DFT results

crystal; space group; theory; result
CsSbTeO6; P312; r²SCAN; "density-of-states mass of conduction electrons 0.55 m_e; electron effective density of states (Nc) at 300 K 1e+19 cm^-3; splitting between the lowest and second-lowest conduction bands 2.62 eV; m_h 4.7 m_e; DOS effective mass m*_DOS (holes) 5.9 m_e; N_v at 300 K 3.6e+20 cm^-3"
Cs6Au2H3Cl; C2/m; r2SCAN+rVV10; E_form -0.62 eV/atom